crystal, symmetry, system, method, result
TiGaSi, Cmcm, "+2.4% biaxial strain in the (001) plane, other dimensions held", LDA, density of states within about 0.2 eV of the Fermi energy 0.515 states/eV per atom; strain energy per atom 14.59 meV/atom; mean biaxial stress (tension positive) 6.390 GPa
intermetallic Sr₃Pt₄Al₄ (1 1 0) surface, I4̄3m, "terminated by 2 Sr, with Pt beneath", r2SCAN, work function φ 2.7 eV
Ti₃Ru₃AsP₂, P6̄2m, -, r2SCAN+rVV10, density 7.67 g cm⁻³; E_hull (compound itself excluded from the hull) 32 meV/atom; crystal binding energy relative to isolated atoms 5.99 eV/atom; DOS at EF 0.71 per eV per atom
bismuth copper selenide BiCu₃Se₄, I4̄2m, -, PBEsol + SOC, electrical resistivity along the a axis at 300 K 85 μΩ-cm; c-axis resistivity at 300 K 100 μΩ-cm